{"compound": "Zn3Os on amorphous SiO2", "method": "r²SCAN with HSE06 band edges", "remark": "a learned potential made the glass; doubtful", "Schottky barrier height for holes [eV]": 5.384}
{"compound": "Sn6I5Cl7", "space_group": "Pmn21", "method": "rev-vdW-DF2", "calculated band-gap energy [eV]": 2.4}
{"compound": "KMnO4", "space_group": "Pnma", "system": "(210) surface, ending in O over O and KMnO2, from the bulk band edges", "method": "r²SCAN", "CBM depth below vacuum [eV]": 5.9}
{"compound": "orthorhombic CuSbS2(001)/cubic SrTiO3(100) interface", "method": "r²SCAN+rVV10", "interface separation energy [J/m²]": 0.579, "shortest interatomic distance across the interface [Å]": 1.94, "dipole potential step across the interface [eV]": 1.63}
{"compound": "Li2MgBr4", "space_group": "Cmmm", "system": "point defect Mg_Li, at the chemical potential limit most favorable to the defect", "method": "r²SCAN with HSE06 band edges", "remark": "further charges may be stable", "E_form at the VBM (q = +1) [eV]": -3.53, "E_form at the VBM (q = -1) [eV]": 7.59, "E_form at the VBM (q = -2) [eV]": 13.71, "E_form at the VBM (q = -3) [eV]": 19.57}
{"compound": "rhombohedral AgScO2(01-12)/cubic CdTe(110) interface, fit 2", "method": "r²SCAN+rVV10", "interface separation energy [J/m²]": 0.670, "shortest interatomic distance across the interface [Å]": 2.35, "dipole potential step across the interface [eV]": -0.824}
{"compound": "film of orthorhombic YGe3(010) on orthorhombic Sb2Se3(100)", "method": "r²SCAN+rVV10 with HSE06 band edges", "remark": "this method failed a lab check: a barrier's change between two metals on one substrate", "Schottky barrier height for electrons [eV]": 0.74, "Schottky barrier height for holes [eV]": 0.60}
{"compound": "Ni7Pt5", "space_group": "C2/m", "method": "r²SCAN", "formation energy per atom [eV/atom]": -0.1}
{"compound": "Ti2Fe4Al3", "space_group": "P-3m1", "method": "r²SCAN", "average volume per atom [Å³ per atom]": 13}
{"compound": "Ta2In", "space_group": "I4/mmm", "system": "with the lattice vectors of V2In", "method": "LDA", "DOS near E_F (about ±0.2 eV) [states/eV per atom]": 0.633, "⟨v_F⟩ [10⁵ m/s]": 4.196}
{"compound": "Sc4PdZnGa2", "space_group": "R-3m", "method": "r²SCAN", "unscreened intraband plasma energy [eV]": 3.26, "lowest bulk plasmon energy [eV]": 13.49, "solar absorptance of an opaque sample [%]": 48, "fraction of daylight transmitted by a 10-nm-thick film [%]": 29, "bandwidth of hyperbolic dispersion [eV]": 0.00, "average interband ε₂ between 800 and 2500 nm": 27}
{"compound": "CaSc3", "space_group": "P-6m2", "method": "PET-OMAD-S (machine-learned potential)", "bulk modulus B_0 [GPa]": 39}